Simulation summary

Ba2InOsO6 (Fm-3m)
functional: r2SCAN
formation enthalpy: -2.23 eV per atom

Ti6Zn5In (Immm)
functional: r2SCAN
remark: the magnetic order is undecided
largest atomic magnetic moment: 0.81 μ_B
magnetization: 0.36 T
absolute value of the spin polarization at E_F: 9 %
energy gain of the FM state over the most stable alternative spin configuration: 1 meV per magnetic atom

SrPdAs (I41md)
functional: r2SCAN
ħω_p (intraband, unscreened): 3.70 eV
smallest principal Drude plasma energy ħω_p: 3.31 eV
lowest-energy plasmon: 13.26 eV
solar-weighted absorptance of an optically thick sample: 54 %
visible light transmission (VLT) through a 10 nm film: 46 %
hyperbolic spectral bandwidth Δ(ħω): 0.08 eV

CaPdAl (P-62m)
functional: r2SCAN
reflectance trough wavelength: 400 nm
R_min at the reflectivity dip: 38 %